DFT results

Crystal, Symmetry, Method, Computed band gap [eV]
Ti₂Rh₉Cu, P4/mmm, DFT (r2SCAN), 0.00